DFT results

Ag2ZnSiS4 [Pc, #7], Sr substituting for Ag, Wyckoff site 2a, x = 0, y = 0.15, z = 0 by r2SCAN with HSE06 band edges (remark: further charges may be stable) → (+1/0) thermodynamic transition level above the valence band edge 2.91 eV, (+1/0) thermodynamic transition level below the conduction band edge 0.04 eV